Calculated properties

Within r²SCAN+rVV10, RbKTeSe4 (space group Cm) is found to have a Se–Se nearest-neighbor distance of 2.38 Å, a nearest-neighbour Te–Se distance of 2.83 Å, a nearest-neighbour K–Se distance of 3.40 Å and a nearest-neighbour Rb–Se distance of 3.41 Å.
Within r²SCAN+rVV10, a Bi-for-Pt substitution (site 5 of 5) in ordered PtSe1.8Te0.2 (space group P1) (substituted fraction x = 1/10) is found to have a near-Fermi-level density of states (DOS, window half-width ≈ 0.4 eV) of 0.208 states/eV per atom.
Rb2K2IrO4 (space group C2/m) was studied in r²SCAN, where its band-gap shift per unit pressure equals -16.1 meV/GPa, its computed bandgap volume deformation potential αV equals 0.43 eV, its computed logarithmic volume derivative of the minimum direct bandgap equals 0.39 eV, its normalized volume derivative of the magnetic moment, (V/M)(dM/dV) equals 0.06 and its bulk modulus (K) equals 26.4 GPa.
CuGaSe2 (CGSe) (space group P3m1) (at a temperature of 300 K) was studied in r²SCAN (remark: metallic, and in good metals electrons carry most of the heat; the lattice part leaves out scattering by electrons, so may be too high), where its phonon thermal conductivity equals 4.9 W m-1 K-1, its lattice contribution to thermal conductivity in the isotopically pure limit equals 4.9 W m-1 K-1, its polycrystalline lattice thermal conductivity (100 nm grain size) equals 2.8 W m-1 K-1, its lattice thermal diffusivity equals 2.7 mm²/s, its isochoric volumetric heat capacity equals 1.78 MJ/(m³ K) and its specific-heat-weighted anharmonic phonon linewidth in percent of frequency equals 3.5.
Within r²SCAN, Al5P2As2Sb (space group I-4m2) is found to have a lowest q = 0 optical phonon frequency ν_opt (minus sign if imaginary) of 66.64 cm^-1, a directionally averaged lattice thermal conductivity κL at 300 K of 37.92 W m-1 K-1, a κL (⊥ c, 300 K) of 46.09 W m-1 K-1 and an isotopically pure lattice thermal conductivity κ_pure at 300 K, averaged over x, y and z of 38.36 W m-1 K-1.
Hf4AgN2 (space group Cmcm) was studied in r²SCAN, where its computed E_gap equals 0.00 eV.
Within r²SCAN, cubic langbeinite Na2Mg2(SO4)3 is found to have an average volume per atom of 12.4 Å³ per atom.
Within r²SCAN, AgPdO2 (space group C2/m) is found to have a nearest-neighbour Pd–O distance of 2.01 Å and a nearest-neighbour Ag–O distance of 2.07 Å.
Within r²SCAN+rVV10, a NiTe2 (0001)/CaAg (001) junction is found to have an ideal work of separation (W_sep) of 1.54 J m-2, a closest atomic contact across the interface of 2.73 Å and a junction contact potential of 1.48 eV.
Within r²SCAN+U+rVV10, CsV2Br6 (space group C2/m) is found to have a net magnetic moment μ of 0.56 μ_B/atom.
Ni3ZnAl2 (space group P4/mmm) was studied in HSE12, where its computed E_gap equals 0.00 eV.
A Ga-for-Si substitution adjacent to a Be-for-Si substitution in 4H-carborundum was studied in HSE (remark: another spin is within 0.1 eV), where its net magnetic moment of the defect with charge 0 equals 1 Bohr magnetons and its net magnetic moment of the defect with charge -1 equals 0 Bohr magnetons.